According to DFT (r2SCAN), LaAu4Pb3 (P4/mmm) has a volume of the unit cell (8 atoms) of 205.9 Å³.
At the vdW-DF3-opt1 level, YTiGe (P4/nmm) shows a volume of the unit cell (6 atoms) of 121.9 Å³ and a volume per atom of 20.32 Å³.
At the DFT (r2SCAN) level, YMnSi (Pnma) shows a volume of the unit cell of 230.3 Å³ and a number of atoms in the cell of 12.
At the r²SCAN+rVV10 level, TiAs2Te6 (C2/m) shows a volume of the unit cell of 505.8 Å³ and a number of atoms in the cell of 18.
According to DFT (PBEsol), BaZnCd₆ (P4/mmm) has a volume of the unit cell (8 atoms) of 197.3 Å³ and a volume per atom of 24.66 Å³.
At the DFT (r2SCAN) level, Co₄Ni₅ (I4/mmm) shows a volume of the unit cell (Z = 2) of 190.8 Å³.
According to PET-OMat-S (machine-learned potential), CdCo₃O₄ (Pm3̄m) (remark: not the ground state) has a volume of the unit cell of 88.40 Å³ and a number of atoms in the cell of 8.
At the rev-vdW-DF2 level, WMo₃Te₈ (Pmm2) shows a volume of the unit cell of 308.2 Å³ and a number of formula units Z of 1.
At the MACE-MPA-0 (machine-learned potential) level, Ti₄CoAu (P4/mmm) shows a volume of the unit cell (6 atoms) of 94.47 Å³.
At the hybrid DFT (HSE06) level, RuCo₃Ni₂ (P3m1) (remark: doubtful) shows a volume of the unit cell (6 atoms) of 73.76 Å³.
According to r²SCAN+D3(BJ), C₆H₄BClF₃NO₂ (C2/c) has a volume of the unit cell (144 atoms) of 1677 Å³.
According to optB86b-vdW, Zn₆In₃GaAl₂S₁₅ (P31m) has a volume of the unit cell of 552.1 Å³ and a number of atoms in the cell of 27.
At the r²SCAN+rVV10 level, Tl₃VSe₂S₂ (Fmm2) shows a volume of the unit cell (32 atoms) of 885.4 Å³.
According to DFT (PBEsol), Hf₂IrRh (Fm3̄m) has a volume of the unit cell (16 atoms) of 271.9 Å³ and a volume per atom of 16.99 Å³.
At the r²SCAN+U+rVV10 level, Bi2CoO5 (Cmc21) shows a volume of the unit cell (32 atoms) of 459.2 Å³.
At the DFT (r2SCAN) level, TaNbW₂C₂ (Pm) shows a volume of the unit cell of 78.85 Å³ and a number of formula units Z of 1.
According to DFT (PBEsol), Y₃Sc₂AlN₆ (P4/mmm) has a volume of the unit cell (12 atoms) of 150.5 Å³ and a volume per atom of 12.54 Å³.
At the GFN1-xTB (tight binding) level, MoSSe (P-3m1) (remark: doubtful: it relaxed to a cell whose proportions differ from the given one's by over 8%) shows a volume of the unit cell of 114.8 Å³, a number of formula units Z of 2 and a volume per atom of 19.14 Å³.
At the hybrid DFT (HSE06) level, Rb3TaSe3Te (Cmc21) shows a volume of the unit cell of 1252 Å³ and a number of formula units Z of 4.
At the r²SCAN+rVV10 level, Sr₂Ir₃Ge₃ (P6₃/mcm) shows a volume of the unit cell (Z = 2) of 383.5 Å³.
At the r²SCAN+rVV10 level, BaIn₂O₄ (P2₁/c) shows a volume of the unit cell (Z = 8) of 819.3 Å³ and a volume per atom of 14.63 Å³.
According to HISS, MoPd6Al (P4/mmm) (remark: doubtful) has a volume of the unit cell of 118.0 Å³, a number of atoms in the cell of 8 and a volume per atom of 14.74 Å³.
At the DFT (r2SCAN) level, SrPd₅ (P6/mmm) shows a volume of the unit cell of 111.4 Å³, a number of atoms in the cell of 6 and a volume per atom of 18.56 Å³.
According to PET-OMat-S (machine-learned potential), YRu₂Hg₃ (P6/mmm) has a volume of the unit cell (6 atoms) of 126.8 Å³ and a volume per atom of 21.13 Å³.
According to DFT (r2SCAN), Gd2Y3P4 (C2/m) has a volume of the unit cell of 453.1 Å³ and a number of formula units Z of 2.
According to r²SCAN+rVV10, BaIn₆Br₈ (P3̄) has a volume of the unit cell (Z = 1) of 492.9 Å³.
According to PBE+D3(BJ), Ta₂N₂PI (Pc) has a volume of the unit cell (Z = 2) of 231.7 Å³.
According to DFT (PBEsol), SrCdAsI (Pmm2) has a volume of the unit cell (Z = 1) of 162.4 Å³ and a volume per atom of 40.59 Å³.
According to MACE-MPA-0 (machine-learned potential), Sr2HfSnO6 (P4/m) has a volume of the unit cell (10 atoms) of 138.2 Å³.
According to DFT (r2SCAN), Nb₅CuB₃ (P1̄) has a volume of the unit cell (72 atoms) of 933.8 Å³.
At the DFT (r2SCAN) level, Au₁₂ZnCu₃ (Im3̄m) shows a volume of the unit cell of 520.5 Å³ and a number of atoms in the cell of 32.
At the hybrid DFT (HSE06) level, Pt₆AgSb (Fm3̄m) shows a volume of the unit cell (32 atoms) of 509.3 Å³.